Compound & Symmetry & Theory & Remark & Result \\
\hline
HfZrCo2Pt2Zn2 & P-4m2 & DFT-PBEsol & another spin order may be lower & net moment 1.91 μB/formula unit \\
orthorhombic Fe$_{5}$Co$_{6}$Al intermetallic & Immm & DFT-r2SCAN & - & magnetic moment 24.81 μB/formula unit \\